First-principles data

Q: What does r2SCAN give for ZrMnGe (space group P4/nmm)?
A: The E_above_hull is 43 meV atom⁻¹, the atomization energy per atom is 4.93 eV atom⁻¹, the total density of states (TDOS) at E_F is 0.43 per eV per atom, the bare Sommerfeld coefficient is 3.06 mJ/(mol K²) and the mass density is 6.94 g cm⁻³.

Q: What does r2SCAN give for LiHg2CdF8 (space group P-1)?
A: The E_above_hull is 55 meV atom⁻¹, the atomization energy per atom is 2.81 eV atom⁻¹, the total density of states (TDOS) at E_F is 0.34 per eV per atom, the bare Sommerfeld coefficient is 9.7 mJ/(mol K²), the mass density is 7.04 g cm⁻³ and the DFT+SOC formation energy is -1.928 eV atom⁻¹.

Task: estimate the PBEsol+DMFT result for Hf3Nb (space group Cmcm).
Answer: γ 10.716 mJ/(mol K²)

Task: estimate the r²SCAN+rVV10 result for amorphous germanium-antimony-tellurium-selenium (44 at.% Ge, 20 at.% Sb, 30 at.% Te and 6 at.% Se) (remark: a learned potential made the glass).
Answer: phonon contribution to the entropy at 300 K 5.26 k_B per atom and E_ZPE 22.9 meV atom⁻¹

Task: estimate the PBEsol result for Ge2TeSe (space group Pm).
Answer: isobaric heat capacity C_p at T = 300 K 98.52 J/(mol K) and entropy at 298.15 K 171.92 J/(mol K)

Q: What does PBEsol+DMFT give for MgCdCo2Ni2In2 (space group P-4m2) (at 4 GPa)?
A: The γ is 24.752 mJ/(mol K²).

Task: estimate the PBEsol+DMFT result for Ta4FeCu3 (space group Pmmm) (fixed Hf4FeCu3 cell).
Answer: γ 26.224 mJ/(mol K²)

Task: estimate the PBEsol+DMFT at 600 K with a fixed double counting result for Y3Ni2Ga7 (space group Cmmm).
Answer: share of the density of states projected onto magnetic ions at the poorer gap edge in dynamical mean-field theory (0 if there is no gap or a wide band sets it) 0.00 % and electronic heat capacity coefficient by DMFT 14.8 mJ/(mol K²)

Task: estimate the PBEsol+DMFT result for a (100) slab of SrRhZn (around 9 Å in thickness, indices relative to the ordered structure's axes, outermost Rh exchanged for Ru).
Answer: γ 9.129 mJ/(mol K²)

Task: estimate the r2SCAN result for Pr5Mg41 (space group I4/m).
Answer: E_above_hull 0.0 meV atom⁻¹, total density of states (TDOS) at E_F 0.31 per eV per atom, bare Sommerfeld coefficient 34.0 mJ/(mol K²) and mass density 2.52 g cm⁻³

Q: What does PET-OMAD-S (machine-learned potential) give for CdGePAs (space group I212121)?
A: The min. optical phonon freq. at Γ (imag. as negative) is 45.45 1/cm, the average linear thermal expansion coefficient at 300 K is 4.975 ×10⁻⁶ K⁻¹, the Grüneisen γ(300 K) is 0.599, the isobaric heat capacity C_p at T = 300 K is 92.16 J/(mol K) and the entropy at 298.15 K is 136.64 J/(mol K).

Task: estimate the r²SCAN+rVV10 result for K2CePu2S6 (space group C2/m).
Answer: E_above_hull 28 meV atom⁻¹, atomization energy per atom 4.89 eV atom⁻¹, total density of states (TDOS) at E_F 0.89 per eV per atom, bare Sommerfeld coefficient 23.1 mJ/(mol K²), mass density 4.67 g cm⁻³ and DFT+SOC formation energy -1.975 eV atom⁻¹

Task: estimate the r²SCAN+rVV10 result for Ta3WS8 (space group Imm2).
Answer: E_above_hull 7 meV atom⁻¹, total density of states (TDOS) at E_F 0.21 per eV per atom, bare Sommerfeld coefficient 6.0 mJ/(mol K²), mass density 7.13 g cm⁻³ and DFT+SOC formation energy -1.121 eV atom⁻¹

In the lab, BaTe (Fm-3m) shows a standard entropy of 99.6 J/(mol K) (298 K).
Task: estimate the r²SCAN+rVV10, harmonic result for BaTe (space group Pm-3m).
Answer: high-to-low edge ratio of the lowest-lying vibrational band gap at the r2SCAN level (1 if no gap opens) 1, E_ZPE (r2SCAN) 13.7 meV atom⁻¹ and phonon entropy at 298 K calculated with r2SCAN 104.6 J/(mol K)

Task: estimate the r2SCAN result for La3MgGa2 (space group P-3m1).
Answer: E_above_hull 61 meV atom⁻¹, atomization energy per atom 3.66 eV atom⁻¹, total density of states (TDOS) at E_F 0.65 per eV per atom, bare Sommerfeld coefficient 9.18 mJ/(mol K²) and mass density 5.71 g cm⁻³

Task: estimate the r2SCAN result for Y12Al7As (space group I4/mcm).
Answer: E_above_hull 0.0 meV atom⁻¹, atomization energy per atom 4.41 eV atom⁻¹, total density of states (TDOS) at E_F 0.44 per eV per atom, bare Sommerfeld coefficient 20.8 mJ/(mol K²) and mass density 4.23 g cm⁻³

Q: What does r2SCAN give for Au5Sn with silver occupying 4 out of 20 gold sites?
A: The reaction volume change ΔV/V_0 (elements → compound) is -4.25 %, the ΔH_f is -0.0575 eV/atom and the decomposition energy (compound minus competing phases) is 0.0067 eV/atom.

In experiments on V2AlC (MAX phase, P63/mmc), the Sommerfeld coefficient is 9.08 mJ/(mol K²) (low-temperature heat capacity). In experiments on V2AlC (P63/mmc), the density is 4.81 g/cm³ (polycrystal).
Task: estimate the r2SCAN result for vanadium aluminum carbide (V2AlC) (space group R3m).
Answer: E_above_hull 16 meV atom⁻¹, atomization energy per atom 5.71 eV atom⁻¹, total density of states (TDOS) at E_F 0.59 per eV per atom, bare Sommerfeld coefficient 5.56 mJ/(mol K²) and mass density 4.94 g cm⁻³

Task: estimate the r2SCAN result for ZrNi5Zn7 (space group Imm2).
Answer: E_above_hull 32 meV atom⁻¹, atomization energy per atom 3.28 eV atom⁻¹, total density of states (TDOS) at E_F 0.54 per eV per atom, bare Sommerfeld coefficient 16.6 mJ/(mol K²) and mass density 8.24 g cm⁻³

Task: estimate the PBEsol+DMFT result for PdTeSe (space group P3m1).
Answer: γ 3.039 mJ/(mol K²)

Task: estimate the r²SCAN+U result for Ca2MnTiO6 (space group P21/c).
Answer: vibrational contribution to the entropy at 50 K 5 J/(mol K), vibrational contribution to the entropy at 100 K 31 J/(mol K), vibrational contribution to the entropy at 200 K 105 J/(mol K), vibrational contribution to the entropy at 298 K 174 J/(mol K), vibrational contribution to the entropy at 600 K 324 J/(mol K) and vibrational contribution to the entropy at 1000 K 446 J/(mol K)

Task: estimate the r2SCAN result for TiMnIrSn (space group F-43m).
Answer: vibrational contribution to the entropy at 50 K 18.4 J/(mol K), vibrational contribution to the entropy at 100 K 52.8 J/(mol K), vibrational contribution to the entropy at 200 K 108.0 J/(mol K), vibrational contribution to the entropy at 298 K 144.8 J/(mol K), vibrational contribution to the entropy at 600 K 212.8 J/(mol K) and vibrational contribution to the entropy at 1000 K 263.2 J/(mol K)

Task: estimate the PBEsol+DMFT result for Ni3Ag2Cu2 (space group C2/m).
Answer: γ 23.121 mJ/(mol K²)

Task: estimate the PBEsol+DMFT result for Co2FeB2 (space group P4/mbm).
Answer: γ 26.120 mJ/(mol K²)